SrIrPtSn2 in P4/nmm | r²SCAN | E_hull 20 meV atom⁻¹ | cohesive energy (E_coh) 4.90 eV per atom | electronic density of states at the Fermi level N(EF) 0.53 per eV per atom | γ_bare 6.30 mJ/(mol K²) | mass per unit volume 10.34 g/cm³ | energy of formation including the spin-orbit interaction -0.645 eV per atom
Pt3MnY2Ge4 in P-4m2, no. 115 | r²SCAN | E_hull 8 meV atom⁻¹ | cohesive energy (E_coh) 5.30 eV per atom | electronic density of states at the Fermi level N(EF) 0.28 per eV per atom | γ_bare 6.6 mJ/(mol K²) | mass per unit volume 10.07 g/cm³ | energy of formation including the spin-orbit interaction -0.882 eV per atom
CaPt2SnSb in P21/m | r²SCAN | E_hull 79 meV atom⁻¹ | cohesive energy (E_coh) 4.67 eV per atom | electronic density of states at the Fermi level N(EF) 0.39 per eV per atom | γ_bare 4.55 mJ/(mol K²) | mass per unit volume 9.96 g/cm³ | energy of formation including the spin-orbit interaction -0.788 eV per atom
Ce3Y2ThS6 in C2/m | r²SCAN | E_hull 8 meV atom⁻¹ | cohesive energy (E_coh) 5.92 eV per atom | electronic density of states at the Fermi level N(EF) 0.68 per eV per atom | γ_bare 19.3 mJ/(mol K²) | mass per unit volume 6.13 g/cm³ | energy of formation including the spin-orbit interaction -2.263 eV per atom
FeCoN2 in R3m, no. 160 | r²SCAN | E_hull 139 meV atom⁻¹ | cohesive energy (E_coh) 4.72 eV per atom | electronic density of states at the Fermi level N(EF) 0.52 per eV per atom | γ_bare 4.92 mJ/(mol K²) | mass per unit volume 5.79 g/cm³
AlIn3Zn4Ca2 in P-4m2, no. 115 | r²SCAN | E_hull 75 meV atom⁻¹ | cohesive energy (E_coh) 2.39 eV per atom | electronic density of states at the Fermi level N(EF) 0.36 per eV per atom | γ_bare 8.5 mJ/(mol K²) | mass per unit volume 5.48 g/cm³
Mn4Se3S2 in C2/m, no. 12 | r²SCAN | E_hull 54 meV atom⁻¹ | cohesive energy (E_coh) 3.81 eV per atom | electronic density of states at the Fermi level N(EF) 0.32 per eV per atom | γ_bare 6.75 mJ/(mol K²) | mass per unit volume 4.86 g/cm³
VCrRhPt in I-4m2 | r²SCAN | E_hull 37 meV atom⁻¹ | cohesive energy (E_coh) 5.24 eV per atom | electronic density of states at the Fermi level N(EF) 0.77 per eV per atom | γ_bare 7.28 mJ/(mol K²) | mass per unit volume 11.96 g/cm³ | energy of formation including the spin-orbit interaction -0.421 eV per atom
TaTe5 in Cmcm, no. 63 | r²SCAN+rVV10 | E_hull 67 meV atom⁻¹ | cohesive energy (E_coh) 3.66 eV per atom | electronic density of states at the Fermi level N(EF) 0.47 per eV per atom | γ_bare 6.72 mJ/(mol K²) | mass per unit volume 7.19 g/cm³ | energy of formation including the spin-orbit interaction -0.175 eV per atom
MgCa6Sr3 in P2_1/m, no. 11 | r²SCAN | E_hull 42 meV atom⁻¹ | cohesive energy (E_coh) 1.94 eV per atom | electronic density of states at the Fermi level N(EF) 1.21 per eV per atom | γ_bare 28.6 mJ/(mol K²) | mass per unit volume 1.96 g/cm³
In3MgLa5 in P6_3/mcm, no. 193 | r²SCAN | E_hull 40 meV atom⁻¹ | cohesive energy (E_coh) 3.64 eV per atom | electronic density of states at the Fermi level N(EF) 0.72 per eV per atom | γ_bare 15.30 mJ/(mol K²) | mass per unit volume 6.12 g/cm³
ZrIr in P21/m | r²SCAN | E_hull 30 meV atom⁻¹ | cohesive energy (E_coh) 7.35 eV per atom | electronic density of states at the Fermi level N(EF) 0.54 per eV per atom | γ_bare 2.56 mJ/(mol K²) | mass per unit volume 12.99 g/cm³ | energy of formation including the spin-orbit interaction -0.932 eV per atom
AuPd3Ca2Sb4 in P-4m2, no. 115 | r²SCAN | E_hull 67 meV atom⁻¹ | cohesive energy (E_coh) 3.69 eV per atom | electronic density of states at the Fermi level N(EF) 0.32 per eV per atom | γ_bare 7.5 mJ/(mol K²) | mass per unit volume 7.79 g/cm³ | energy of formation including the spin-orbit interaction -0.683 eV per atom
Ga3RuCa2 in P6_3/mmc, no. 194 | r²SCAN | E_hull 0.0 meV atom⁻¹ | cohesive energy (E_coh) 3.68 eV per atom | electronic density of states at the Fermi level N(EF) 0.54 per eV per atom | γ_bare 7.56 mJ/(mol K²) | mass per unit volume 5.64 g/cm³
Ag7SrF12 in Cm, no. 8 | r²SCAN | E_hull 45 meV atom⁻¹ | cohesive energy (E_coh) 3.28 eV per atom | electronic density of states at the Fermi level N(EF) 0.09 per eV per atom | γ_bare 4.4 mJ/(mol K²) | mass per unit volume 5.90 g/cm³
HfSc5Sb6 in C2/m, no. 12 | r²SCAN+rVV10 | E_hull 11 meV atom⁻¹ | cohesive energy (E_coh) 4.75 eV per atom | electronic density of states at the Fermi level N(EF) 0.24 per eV per atom | γ_bare 6.7 mJ/(mol K²) | mass per unit volume 6.31 g/cm³ | energy of formation including the spin-orbit interaction -1.040 eV per atom
SnZn2Ba2Si in P-6m2, no. 187 | r²SCAN | E_hull 23 meV atom⁻¹ | cohesive energy (E_coh) 3.02 eV per atom | electronic density of states at the Fermi level N(EF) 0.22 per eV per atom | γ_bare 3.06 mJ/(mol K²) | mass per unit volume 5.20 g/cm³ | energy of formation including the spin-orbit interaction -0.530 eV per atom
ZnCuPtMn in F-43m, no. 216 | r²SCAN | E_hull 74 meV atom⁻¹ | cohesive energy (E_coh) 3.94 eV per atom | electronic density of states at the Fermi level N(EF) 0.28 per eV per atom | γ_bare 2.60 mJ/(mol K²) | mass per unit volume 11.52 g/cm³ | energy of formation including the spin-orbit interaction -0.356 eV per atom
LaPt3Ge in I4mm | r²SCAN | E_hull 16 meV atom⁻¹ | cohesive energy (E_coh) 5.97 eV per atom | electronic density of states at the Fermi level N(EF) 0.52 per eV per atom | γ_bare 6.15 mJ/(mol K²) | mass per unit volume 13.76 g/cm³ | energy of formation including the spin-orbit interaction -0.970 eV per atom
BaPdSnSi2 in I4mm | r²SCAN | E_hull 94 meV atom⁻¹ | cohesive energy (E_coh) 4.25 eV per atom | electronic density of states at the Fermi level N(EF) 0.34 per eV per atom | γ_bare 4.00 mJ/(mol K²) | mass per unit volume 6.17 g/cm³ | energy of formation including the spin-orbit interaction -0.500 eV per atom
IrNiFe4 in P2_1/m, no. 11 | r²SCAN | E_hull 93 meV atom⁻¹ | cohesive energy (E_coh) 5.12 eV per atom | electronic density of states at the Fermi level N(EF) 0.67 per eV per atom | γ_bare 9.48 mJ/(mol K²) | mass per unit volume 10.76 g/cm³ | energy of formation including the spin-orbit interaction -0.053 eV per atom
InGa12Al6 in R-3m | r²SCAN | E_hull 82 meV atom⁻¹ | cohesive energy (E_coh) 2.97 eV per atom | electronic density of states at the Fermi level N(EF) 0.34 per eV per atom | γ_bare 15.4 mJ/(mol K²) | mass per unit volume 5.25 g/cm³
Zr2Ti3Co2 in C2/m | r²SCAN | E_hull 106 meV atom⁻¹ | cohesive energy (E_coh) 5.11 eV per atom | electronic density of states at the Fermi level N(EF) 1.01 per eV per atom | γ_bare 16.59 mJ/(mol K²) | mass per unit volume 6.31 g/cm³
Au2PtCa4 in R-3m, no. 166 | r²SCAN | E_hull 65 meV atom⁻¹ | cohesive energy (E_coh) 3.76 eV per atom | electronic density of states at the Fermi level N(EF) 0.57 per eV per atom | γ_bare 9.45 mJ/(mol K²) | mass per unit volume 6.89 g/cm³ | energy of formation including the spin-orbit interaction -0.773 eV per atom